Simulation summary

formula, space group, functional, remark, result
V17S32, P1, r²SCAN, -, unit cell volume (49 atoms) 890.3 Å³
CdAu₂Zn, P4/mmm, WC, doubtful: it relaxed to a cell whose proportions differ from the given one's by over 8%, cell volume V 67.81 Å³; number of formula units Z 1; volume per atom 16.95 Å³
NbPt, Amm2, GGA-PBEsol, -, cell volume V 193.6 Å³; number of formula units Z 6
MnCoNi₆, R3̄m, GGA-PBEsol, -, "volume of the conventional unit cell (hexagonal axes, 24 atoms) 257.1 Å³; volume per atom 10.71 Å³"
SnPbSi, C2/m, DFT-LDA, -, conventional cell volume (12 atoms) 313.0 Å³
FeCuTi₄Si₄, Cm, PET-OMat-S (machine-learned potential), -, cell volume 284.5 Å³; number of atoms in the cell 20
Al₄GaN₃O₃, Pmm2, MS0, -, volume of the unit cell 126.7 Å³; number of formula units Z 1
ThPdPb, P6̄2m, r²SCAN, -, conventional cell volume (9 atoms) 221.4 Å³
NbNi₂, Immm, GGA-PBEsol, -, unit cell volume (6 atoms) 75.74 Å³
Cu₂N₂C₂SO, Pm, rVV10, -, conventional cell volume 128.7 Å³; number of atoms in the cell 8
Ba₂ZrO₄, P4/mmm, r²SCAN+rVV10, -, conventional cell volume (14 atoms) 236.0 Å³
Bi₃SbS₄Te₂, Pm, rVV10, -, volume of the unit cell (10 atoms) 293.9 Å³; volume per atom 29.39 Å³
BiSbSeTe₂, C2/m, HSE06+D3(BJ), -, unit cell volume (20 atoms) 593.1 Å³; volume per atom 29.66 Å³
La6ZnSnC2, P4/mmm, PBE+D3, -, cell volume V 279.1 Å³; number of formula units Z 1
rock-salt MgS, Fm-3m, PET-MAD-S 1.6 (machine-learned potential), -, unit cell volume 141.2 Å³; number of atoms in the cell 8; volume per atom 17.65 Å³
tantalum dioxide, I4₁/a, GGA-PBE, -, cell volume (Z = 16) 571.6 Å³; volume per atom 11.91 Å³
K4Au2PBi, Amm2, r²SCAN, -, volume of the conventional unit cell 514.6 Å³; number of formula units Z 2
Sc₂BC₂, I4/mmm, r²SCAN, -, volume of the unit cell (10 atoms) 118.4 Å³
BaPd5, P6/mmm, GGA-PBE, -, unit cell volume 118.9 Å³; number of formula units Z 1
MgHfFe₂Pt₂, Imm2, GGA-PBE, -, unit cell volume (Z = 2) 189.0 Å³; volume per atom 15.75 Å³
LiBaSb, P4/nmm, PET-MAD-S 1.6 (machine-learned potential), -, cell volume (Z = 2) 185.5 Å³
SrInRuO₅, Pna2₁, r²SCAN, -, unit cell volume (Z = 4) 406.7 Å³
rubidium hexafluorohafnate, P3̄m1, PET-MAD-S 1.6 (machine-learned potential), -, unit cell volume (9 atoms) 153.0 Å³
Sr3CaCo2O6, Cm, PBE+U, -, cell volume 350.2 Å³; number of atoms in the cell 24